Simulation summary

Ni2GeSi (Pmc21) was studied in DFT-PBE, where its unit cell volume equals 103.8 Å³ and its number of formula units Z equals 2. MnRhTe (F-43m, no. 216) was studied in DFT-r2SCAN, where its unit cell volume (12 atoms) equals 231.2 Å³. iridium (Ir) was studied in optB88-vdW, where its unit cell volume (4 atoms) equals 58.43 Å³. ZrTi2N3 (P-3m1) was studied in DFT-r2SCAN, where its unit cell volume equals 62.06 Å³ and its number of formula units Z equals 1. hexagonal sodium antimonide (P6_3/mmc, no. 194) was studied in DFT-r2SCAN, where its unit cell volume (Z = 2) equals 233.2 Å³ and its volume per atom equals 29.15 Å³. Within DFT-r2SCAN, Li2ZnSeS (R3m, no. 160) is found to have a unit cell volume (hexagonal axes) of 285.0 Å³ and a number of formula units Z of 3. Within r2SCAN+U, Ba2CoSbO6 (I4/mmm) is found to have a unit cell volume (Z = 2) of 267.4 Å³. Within DFT-HSE06, LiLa2AuO2S2 (P-4m2, no. 115) is found to have a unit cell volume (Z = 1) of 143.8 Å³. BaSnHf2O6 (Fm-3m, no. 225) was studied in MS1, where its unit cell volume (40 atoms) equals 567.9 Å³ and its volume per atom equals 14.20 Å³. Within MACE-MPA-0 (machine-learned potential), AgAuIn2Sn2 (P-4m2, no. 115) is found to have a unit cell volume of 153.7 Å³ and a number of atoms in the cell of 6. Within DFT-PBE, NiAs-type MnSb (P63/mmc) is found to have a unit cell volume (Z = 2) of 81.32 Å³ and a volume per atom of 20.33 Å³. Within BLYP, FePt2Ni (I4/mmm, no. 139) is found to have a unit cell volume (8 atoms) of 115.7 Å³ and a volume per atom of 14.47 Å³. Ca8GaSn2 (C2/m) was studied in DFT-r2SCAN, where its unit cell volume (Z = 2) equals 712.4 Å³. Rb4Co3FeO8 (P4mm, no. 99) was studied in r2SCAN+U, where its unit cell volume equals 249.0 Å³ and its number of atoms in the cell equals 16. Within DFT-r2SCAN, YCu2Si2 (P4/nmm, no. 129) is found to have a unit cell volume (10 atoms) of 156.0 Å³ and a volume per atom of 15.60 Å³. Rb2Ag2SnSe4 (C222, no. 21) was studied in DFT-PBEsol, where its unit cell volume equals 538.3 Å³ and its number of atoms in the cell equals 18. NbMoNi6 (P-6m2, no. 187) was studied in MACE-MPA-0 (machine-learned potential), where its unit cell volume (Z = 1) equals 97.47 Å³ and its volume per atom equals 12.18 Å³. hexagonal praseodymium(III) hydroxide was studied in DFT-r2SCAN, where its unit cell volume (Z = 2) equals 137.3 Å³ and its volume per atom equals 9.810 Å³. LuRh2Sn (Fm-3m) was studied in DFT-r2SCAN, where its unit cell volume (Z = 4) equals 278.6 Å³. BaV3O8 (Cm, no. 8) was studied in DFT-r2SCAN, where its unit cell volume (24 atoms) equals 308.9 Å³ and its volume per atom equals 12.87 Å³. Within DFT-r2SCAN, ThPS (P4/nmm, no. 129) is found to have a unit cell volume of 129.7 Å³ and a number of formula units Z of 2. Within rVV10, FeC2N2S2 (C2/m) (remark: not the ground state) is found to have a unit cell volume (14 atoms) of 232.3 Å³. SBT (SrBi2Ta2O9) (I4/mmm, no. 139) was studied in DFT-HSE06, where its unit cell volume (28 atoms) equals 375.8 Å³ and its volume per atom equals 13.42 Å³. Within r2SCAN+rVV10, Tl3PbPu2Te6 (C2/m) is found to have a unit cell volume of 845.5 Å³, a number of atoms in the cell of 24 and a volume per atom of 35.23 Å³. InB3N4 (Cm, no. 8) was studied in DFT-r2SCAN, where its unit cell volume equals 139.0 Å³ and its number of formula units Z equals 2. Al2PAs (Pmc2_1, no. 26) was studied in MACE-MPA-0 (machine-learned potential), where its unit cell volume equals 176.9 Å³ and its number of formula units Z equals 2. yttrium monobromide (YBr) (P-3m1, no. 164) was studied in r2SCAN+D3(BJ), where its unit cell volume equals 122.2 Å³, its number of atoms in the cell equals 4 and its volume per atom equals 30.56 Å³. Lu3AuO6 (P-1, no. 2) was studied in N12, where its unit cell volume (10 atoms) equals 127.6 Å³ and its volume per atom equals 12.76 Å³. SnGe (Imm2, no. 44) was studied in GFN1-xTB (tight binding), where its unit cell volume (12 atoms) equals 338.1 Å³. Within DFT-r2SCAN, Sr3LaAl2Ta2O12 (P-4m2) is found to have a unit cell volume (Z = 1) of 237.6 Å³. Within DFT-r2SCAN, MgZn2S3 (P3m1) is found to have a unit cell volume of 247.0 Å³ and a number of formula units Z of 2. Within CHGNet 0.3.0 (machine-learned potential), gold (Au) is found to have a unit cell volume of 72.60 Å³, a number of atoms in the cell of 4 and a volume per atom of 18.15 Å³.